Calculated properties

Q: What does r2SCAN+D3 give for Ga<sub>8</sub>Ge<sub>16</sub>S<sub>26.6</sub>Se<sub>49.4</sub> glass (remark: a learned potential made the glass)?
A: The formation energy is -0.202 eV/atom.